r2SCAN gives MgZn2-type YbRu2 a total magnetic moment of 1.08 μB/formula unit.
r2SCAN+rVV10 predicts that Cs5AuP2 (P6_3/mmc) has a total magnetic moment of 0.00 μB/formula unit.
r2SCAN predicts that Pb3V2O8 (C2/c) has a total magnetic moment of 0.00 μB/formula unit.
r2SCAN predicts that Fe4Pd15Bi (P4/mmm) has a total magnetic moment of 18.04 μB/formula unit.
r2SCAN+rVV10 predicts that SnSe2 (I-42d) has a total magnetic moment of 0.00 μB/formula unit.
LDA gives FeNiF6 (R-3) (remark: doubtful: the cells may be in different spin or electronic states, so their differences needn't come from the stated change; other calculations of this phase find no net moment) a total magnetic moment of 5.61 μB/formula unit.
r2SCAN gives BaZn(CO3)2 (I-42d) a total magnetic moment of 0.00 μB/formula unit.
r2SCAN+rVV10 gives RbEuZnSe3 (Cmcm) a total magnetic moment of 0.00 μB/formula unit.
r2SCAN+U predicts that V8O15 (P-1) has a total magnetic moment of 10.00 μB/formula unit.
r2SCAN+rVV10 gives CsPCl6 (C2/c) a total magnetic moment of 0.00 μB/formula unit.
TASK gives LaNi2TaO6 (R3) a total magnetic moment of 0.00 μB/formula unit.
r2SCAN gives Ba4CaHf3O12 (Im-3m) a total magnetic moment of 2.0 μB/formula unit.